According to r2SCAN, Nb2V3Ga (P63/mmc, #194) has an energy above hull (E_hull) of 25 meV per atom, a cohesive energy (E_coh) of 5.15 eV per atom, a density of states at the Fermi energy of 1.05 per eV per atom, a γ_band of 14.82 mJ/(mol K²) and a ρ of 7.52 g/cm^3.